Calculated properties

| formula | method | unit cell volume [Å³] | number of formula units Z | volume per atom [Å³] |
|---|---|---|---|---|
| langasite-type TaGa3Ca3Si2O14 | DFT (r2SCAN) | 283.1 | 1 | 12.31 |